First-principles data

V2SrO6 (C2/m, No. 12) by r²SCAN -> modulus of rigidity (G) 22 GPa, elastic modulus 53 GPa
MgScGe (P63/mmc, No. 194) by LDA -> theoretical electronic band gap 0.00 eV
RuWSi (F-43m, No. 216) by r²SCAN -> polycrystalline shear modulus in the Voigt-Reuss-Hill approximation 89.66 GPa, isotropic Young's modulus in the Voigt–Reuss–Hill (VRH) scheme 239.3 GPa, C11 325.3 GPa, C12 198.8 GPa, C44 113.3 GPa, Poisson's ratio from the Hill-averaged bulk and shear moduli 0.335
RbFeCl4 (Cmcm) by r2SCAN+U+rVV10 -> theoretical density 2.91 g/cc
Pd3Ca2 (Immm, No. 71) by r²SCAN -> minimum over directions of the r2SCAN phonon-limited resistivity ρ at 300 K 9.05 micro-ohm cm, maximum-to-minimum directional resistivity ratio from the r²SCAN functional 1.97, r2SCAN electron-phonon resistivity at 77 K in the Ziman approximation 2.15 micro-ohm cm, phonon-limited temperature coefficient of resistivity α (r2SCAN, 300 K) 0.35 % per K, Drude momentum relaxation time at T = 300 K calculated with r²SCAN 30.9 fs, intraband plasma energy at the r2SCAN level 3.76 eV
cubic SrF2 (Fm-3m, No. 225) by LDA -> minimum optical phonon frequency ω_min at the Γ point (imaginary modes negative) 240.4 cm^-1
GaIn2SbSe3 (P3m1, No. 156) by r2SCAN+rVV10 -> formation energy -0.53 eV atom⁻¹
Ag4TeS (P21, No. 4) by r2SCAN+rVV10 -> theoretical density 7.85 g/cc, energy relative to the most stable decomposition products 26 meV/atom, cohesive energy E_c 3.11 eV atom⁻¹, electronic density of states at the Fermi level N(E_F) 0.00 per eV per atom [experiment: Ag4TeS (cervelleite, P21/c): density 8.53 g/cm³ (X-ray density)]
TiV2O7 (C2/m) by r²SCAN -> theoretical density 2.28 g/cc, energy relative to the most stable decomposition products 23 meV/atom, cohesive energy E_c 6.12 eV atom⁻¹
SrCs4S3 (Cmc21, No. 36) by HSE06 under pressure (with r2SCAN's cells and pressures) -> HSE06 volume deformation potential of the minimum direct band gap -1.85 eV
Heusler InCu2Ti (Fm-3m, No. 225) by GGA-PBEsol -> bulk modulus B_0 135 GPa
Sc2BSi2 (I4/mmm, No. 139) by GGA-PBE -> density of states within about 0.2 eV of the Fermi energy 0.519 states/eV per atom